First-principles data

Q: What does r2SCAN+rVV10 give for La3SbPO (space group No. 11)?
A: The field gradient Vzz (Sb) is 6.50 ×10²¹ V/m², the field gradient's asymmetry (Sb) is 0.06, the quadrupole coupling size (Sb) is 85.4 MHz, the highest NQR line (Sb) is 25.6 MHz, the field gradient Vzz (P) is 0.82 ×10²¹ V/m² and the field gradient's asymmetry (P) is 0.80.

Q: What does r2SCAN+rVV10 give for LiTl2LaCl6 (space group No. 14)?
A: The field gradient Vzz (La) is -0.96 ×10²¹ V/m², the field gradient's asymmetry (La) is 0.36, the quadrupole coupling size (La) is 4.78 MHz and the highest NQR line (La) is 1.01 MHz.

Q: What does r2SCAN give for Nb2Co6B (space group No. 225)?
A: The field gradient Vzz (Nb) is 1.17 ×10²¹ V/m², the field gradient's asymmetry (Nb) is 0.00, the quadrupole coupling size (Nb) is 9.04 MHz, the highest NQR line (Nb) is 1.51 MHz, the field gradient Vzz (Co) is 1.56 ×10²¹ V/m² and the field gradient's asymmetry (Co) is 0.98.

Q: What does r2SCAN give for SrCaZn4 (space group F-43m)?
A: The field gradient Vzz (Sr) is 0.00 ×10²¹ V/m², the field gradient Vzz (Ca) is 0.00 ×10²¹ V/m², the field gradient Vzz (Zn) is 0.70 ×10²¹ V/m², the field gradient's asymmetry (Zn) is 0.00, the quadrupole coupling size (Zn) is 2.06 MHz and the highest NQR line (Zn) is 0.619 MHz.

Q: What does r2SCAN give for zinc metaborate (ZnB2O4) (space group No. 15)?
A: The field gradient Vzz (Zn) is -6.78 ×10²¹ V/m², the field gradient's asymmetry (Zn) is 0.27, the quadrupole coupling size (Zn) is 20.0 MHz, the highest NQR line (Zn) is 5.92 MHz, the field gradient Vzz (B) is -0.52 ×10²¹ V/m² and the field gradient's asymmetry (B) is 0.75.

Task: estimate the r2SCAN result for Ba5Ga2As (space group No. 140).
Answer: field gradient Vzz (As) 3.96 ×10²¹ V/m², field gradient's asymmetry (As) 0.00, quadrupole coupling size (As) 29.8 MHz and highest NQR line (As) 14.9 MHz

Task: estimate the r2SCAN result for NaZnAlF6 (space group No. 163).
Answer: field gradient Vzz (F) -6.38 ×10²¹ V/m² and field gradient's asymmetry (F) 0.69

Q: What does r2SCAN give for ScZrGe (space group No. 129)?
A: The field gradient Vzz (Sc) is -3.19 ×10²¹ V/m², the field gradient's asymmetry (Sc) is 0.00, the quadrupole coupling size (Sc) is 17.0 MHz, the highest NQR line (Sc) is 3.64 MHz, the field gradient Vzz (Zr) is -3.41 ×10²¹ V/m² and the field gradient's asymmetry (Zr) is 0.00.